SrAg3Al2 in Pnma, orthorhombic by r2SCAN → ω_p 3.47 eV, root-mean-square Fermi velocity 4.80 ×10⁵ m/s, ρ_0λ product 20.9 ×10⁻¹⁶ Ω m², minimum unscreened plasma frequency 3.16 eV, max. plasma freq. 3.98 eV, resistivity × MFP along the best axis 16.5 ×10⁻¹⁶ Ω m²
Hf5PtZn4 in P4/mmm, tetragonal by r2SCAN → ω_p 2.94 eV, root-mean-square Fermi velocity 3.33 ×10⁵ m/s, ρ_0λ product 20.4 ×10⁻¹⁶ Ω m², minimum unscreened plasma frequency 2.14 eV, max. plasma freq. 3.26 eV, resistivity × MFP along the best axis 16.9 ×10⁻¹⁶ Ω m²
CaYNi4P4 in P4/mmm, tetragonal by r2SCAN → ω_p 4.17 eV, root-mean-square Fermi velocity 5.08 ×10⁵ m/s, ρ_0λ product 14.6 ×10⁻¹⁶ Ω m², minimum unscreened plasma frequency 4.15 eV, max. plasma freq. 4.20 eV, resistivity × MFP along the best axis 14.6 ×10⁻¹⁶ Ω m²
Ca4PdAu in P4/mmm, tetragonal by r2SCAN → ω_p 3.24 eV, root-mean-square Fermi velocity 5.34 ×10⁵ m/s, ρ_0λ product 25.7 ×10⁻¹⁶ Ω m², minimum unscreened plasma frequency 3.19 eV, max. plasma freq. 3.33 eV, resistivity × MFP along the best axis 25.1 ×10⁻¹⁶ Ω m²
MgSn2 in Fddd, orthorhombic by r2SCAN → ω_p 7.04 eV, root-mean-square Fermi velocity 10.3 ×10⁵ m/s, ρ_0λ product 10.8 ×10⁻¹⁶ Ω m², minimum unscreened plasma frequency 6.13 eV, max. plasma freq. 8.18 eV, resistivity × MFP along the best axis 8.35 ×10⁻¹⁶ Ω m²
Y4ON3 in Pm-3m, cubic by r2SCAN → ω_p 4.43 eV, root-mean-square Fermi velocity 8.35 ×10⁵ m/s, ρ_0λ product 21.2 ×10⁻¹⁶ Ω m²
La6MgCo2 in C2/m by r2SCAN → ω_p 2.43 eV, root-mean-square Fermi velocity 2.86 ×10⁵ m/s, ρ_0λ product 25.7 ×10⁻¹⁶ Ω m², minimum unscreened plasma frequency 2.07 eV, max. plasma freq. 2.60 eV, resistivity × MFP along the best axis 22.5 ×10⁻¹⁶ Ω m²
Sc3IrGa3 in C2/m, monoclinic by r2SCAN → ω_p 3.06 eV, root-mean-square Fermi velocity 3.68 ×10⁵ m/s, ρ_0λ product 20.5 ×10⁻¹⁶ Ω m², minimum unscreened plasma frequency 1.47 eV, max. plasma freq. 4.62 eV, resistivity × MFP along the best axis 9.61 ×10⁻¹⁶ Ω m²
FePt5 in P-62m, hexagonal by r2SCAN → ω_p 4.98 eV, root-mean-square Fermi velocity 4.61 ×10⁵ m/s, ρ_0λ product 11.0 ×10⁻¹⁶ Ω m², minimum unscreened plasma frequency 4.84 eV, max. plasma freq. 5.05 eV, resistivity × MFP along the best axis 9.88 ×10⁻¹⁶ Ω m²
CePaCo2P2 in P-3m1, trigonal by r2SCAN → ω_p 1.33 eV, root-mean-square Fermi velocity 1.76 ×10⁵ m/s, ρ_0λ product 54.7 ×10⁻¹⁶ Ω m², minimum unscreened plasma frequency 1.32 eV, max. plasma freq. 1.33 eV, resistivity × MFP along the best axis 51.0 ×10⁻¹⁶ Ω m²
CuAu8Zn2 in C2/m, monoclinic by r2SCAN → ω_p 7.46 eV, root-mean-square Fermi velocity 11.5 ×10⁵ m/s, ρ_0λ product 10.6 ×10⁻¹⁶ Ω m², minimum unscreened plasma frequency 7.22 eV, max. plasma freq. 7.68 eV, resistivity × MFP along the best axis 9.98 ×10⁻¹⁶ Ω m²
DyFe2B2 in I4/mmm, tetragonal by r2SCAN → ω_p 3.56 eV, root-mean-square Fermi velocity 4.13 ×10⁵ m/s, ρ_0λ product 19.1 ×10⁻¹⁶ Ω m², minimum unscreened plasma frequency 3.32 eV, max. plasma freq. 4.00 eV, resistivity × MFP along the best axis 18.3 ×10⁻¹⁶ Ω m²
PtBi3 in P21/m, monoclinic by r²SCAN+rVV10 → ω_p 5.03 eV, root-mean-square Fermi velocity 8.18 ×10⁵ m/s, ρ_0λ product 16.7 ×10⁻¹⁶ Ω m², minimum unscreened plasma frequency 3.30 eV, max. plasma freq. 6.53 eV, resistivity × MFP along the best axis 10.0 ×10⁻¹⁶ Ω m²
Cu2TaSe4 in P-42m, tetragonal by r²SCAN+rVV10 → ω_p 1.69 eV, root-mean-square Fermi velocity 2.15 ×10⁵ m/s, ρ_0λ product 40.2 ×10⁻¹⁶ Ω m², minimum unscreened plasma frequency 1.67 eV, max. plasma freq. 1.71 eV, resistivity × MFP along the best axis 36.1 ×10⁻¹⁶ Ω m²
Zn2Ga3Al4 in C2/m by r2SCAN → ω_p 10.40 eV, root-mean-square Fermi velocity 14.0 ×10⁵ m/s, ρ_0λ product 6.72 ×10⁻¹⁶ Ω m², minimum unscreened plasma frequency 10.09 eV, max. plasma freq. 10.84 eV, resistivity × MFP along the best axis 6.18 ×10⁻¹⁶ Ω m²
HfMnCo2 in Fm-3m, cubic by r2SCAN → ω_p 4.38 eV, root-mean-square Fermi velocity 5.20 ×10⁵ m/s, ρ_0λ product 13.9 ×10⁻¹⁶ Ω m², current spin polarization 69 %